Calculated properties

formula  symmetry  system  method  result  experiment
trigonal PdPtSb₂  P3̄m1  -  r2SCAN  hull distance 39 meV/atom; atomization energy per atom 4.16 eV/atom; total DOS at the Fermi energy 0.47 per eV per atom; Sommerfeld parameter γ from the bare DOS at EF 4.40 mJ/(mol K²); mass density 10.88 g/cc; ΔEf with SOC -0.428 eV/atom  -
tetragonal BaFeSi₃  I4mm  -  PBEsol+DMFT  coefficient of the T-linear term in the electronic heat capacity 9.115 mJ/(mol K²)  -
orthorhombic La₂YMnS₅  Cmc2₁  -  r2SCAN  hull distance 47 meV/atom; atomization energy per atom 5.49 eV/atom; total DOS at the Fermi energy 0.28 per eV per atom; Sommerfeld parameter γ from the bare DOS at EF 5.85 mJ/(mol K²); mass density 4.74 g/cc  -
TaCoCuAl  F-43m  -  r2SCAN  hull distance 120 meV/atom; atomization energy per atom 5.30 eV/atom; total DOS at the Fermi energy 0.05 per eV per atom; Sommerfeld parameter γ from the bare DOS at EF 0.52 mJ/(mol K²); mass density 10.32 g/cc; ΔEf with SOC -0.253 eV/atom  -
Ti2TaSi6  C222  (001) surface, 6.5 Å film  PBEsol+DMFT  coefficient of the T-linear term in the electronic heat capacity 22.104 mJ/(mol K²)  -
monoclinic Hf₅VC₆  C2/m  -  PBEsol+DMFT  coefficient of the T-linear term in the electronic heat capacity 8.47 mJ/(mol K²)  -
orthorhombic TiMoAg₃Al₃  Pmmm  -  PBEsol+DMFT  coefficient of the T-linear term in the electronic heat capacity 17.728 mJ/(mol K²)  -
orthorhombic ZnInON  Pca2₁  -  r2SCAN  Cv (T = 50 K) 17.2 J/(mol K); Cv (T = 100 K) 37.6 J/(mol K); Cv (T = 200 K) 64.4 J/(mol K); Cv (T = 298 K) 79.2 J/(mol K); Cv (T = 600 K) 93.6 J/(mol K); Cv (T = 1000 K) 97.6 J/(mol K)  -
CrAlSi  Cm  -  r2SCAN  hull distance 92 meV/atom; atomization energy per atom 4.06 eV/atom; total DOS at the Fermi energy 0.27 per eV per atom; Sommerfeld parameter γ from the bare DOS at EF 1.89 mJ/(mol K²); mass density 4.65 g/cc  -
monoclinic Rb₄ThO₄  C2/m  -  r2SCAN  vibrational entropy at 50 K 47.7 J/(mol K); vibrational entropy at 100 K 120.6 J/(mol K); vibrational entropy at 200 K 234.0 J/(mol K); vibrational entropy at 298 K 313.2 J/(mol K); vibrational entropy at 600 K 462.6 J/(mol K); vibrational entropy at 1000 K 575.1 J/(mol K)  -
monoclinic Co₅Ni  Cm  -  r2SCAN  hull distance 27 meV/atom; atomization energy per atom 4.70 eV/atom; total DOS at the Fermi energy 0.78 per eV per atom; Sommerfeld parameter γ from the bare DOS at EF 11.04 mJ/(mol K²); mass density 9.20 g/cc  -
trigonal Ti₂PdNi₃Al₂  P3m1  uniaxial [11̄00] strain of +2%  PBEsol+DMFT  coefficient of the T-linear term in the electronic heat capacity 17.872 mJ/(mol K²)  -
tetragonal RhNi₄(110) slab  I4/m  4.0 Å thick  PBEsol+DMFT  coefficient of the T-linear term in the electronic heat capacity 82.10 mJ/(mol K²)  -
LaRu2Ga2  I4/mmm  -  r2SCAN  hull distance 33 meV/atom; atomization energy per atom 4.92 eV/atom; total DOS at the Fermi energy 0.68 per eV per atom; Sommerfeld parameter γ from the bare DOS at EF 8.05 mJ/(mol K²); mass density 8.48 g/cc  -
monoclinic Sm₂Cr₂C₃  C2/m  -  r2SCAN  total DOS at the Fermi energy 0.49 per eV per atom; Sommerfeld parameter γ from the bare DOS at EF 7.98 mJ/(mol K²); mass density 7.40 g/cc; total magnetic moment without the 4f contribution 0.00 μB per formula unit  -
LaPd2In5  Immm  -  r2SCAN  hull distance 46 meV/atom; atomization energy per atom 3.61 eV/atom; total DOS at the Fermi energy 0.36 per eV per atom; Sommerfeld parameter γ from the bare DOS at EF 6.80 mJ/(mol K²); mass density 8.35 g/cc  -
tetragonal Pu₅Ru₃  I4/mcm  -  r2SCAN  hull distance 3 meV/atom; atomization energy per atom 4.62 eV/atom; total DOS at the Fermi energy 1.59 per eV per atom; Sommerfeld parameter γ from the bare DOS at EF 29.92 mJ/(mol K²); mass density 14.44 g/cc; ΔEf with SOC -0.273 eV/atom  density 15.07 g/cm³ (W5Si3 type, single crystal, X-ray density, X-ray diffraction)
orthorhombic Ni₆GeB₂  Immm  -  r2SCAN  hull distance 45 meV/atom; atomization energy per atom 5.15 eV/atom; total DOS at the Fermi energy 0.55 per eV per atom; Sommerfeld parameter γ from the bare DOS at EF 11.70 mJ/(mol K²); mass density 8.53 g/cc  -
RhIr4  I4/m  -  r2SCAN  hull distance 2 meV/atom; atomization energy per atom 6.80 eV/atom; total DOS at the Fermi energy 0.99 per eV per atom; Sommerfeld parameter γ from the bare DOS at EF 11.65 mJ/(mol K²); mass density 20.54 g/cc; ΔEf with SOC -0.027 eV/atom  -
orthorhombic Sc₃Cu₃Ga₈  Immm  -  r2SCAN  hull distance 12 meV/atom; atomization energy per atom 3.77 eV/atom; total DOS at the Fermi energy 0.37 per eV per atom; Sommerfeld parameter γ from the bare DOS at EF 12.0 mJ/(mol K²); mass density 6.56 g/cc  -
tetragonal FePdP  P4/nmm  -  PBEsol+DMFT  coefficient of the T-linear term in the electronic heat capacity 10.239 mJ/(mol K²)  -
ZrTiIr6  Fm-3m  +1.6% uniaxial strain along [001]  PBEsol+DMFT  coefficient of the T-linear term in the electronic heat capacity 12.368 mJ/(mol K²)  -
orthorhombic Ta₃Co₄Cu  Pmmm  -  PBEsol+DMFT  coefficient of the T-linear term in the electronic heat capacity 31.360 mJ/(mol K²)  -
orthorhombic ErCoGe  Pnma  -  r2SCAN  hull distance 0.0 meV/atom; total DOS at the Fermi energy 0.39 per eV per atom; Sommerfeld parameter γ from the bare DOS at EF 2.76 mJ/(mol K²); mass density 9.62 g/cc; total magnetic moment without the 4f contribution 0.00 μB per formula unit  -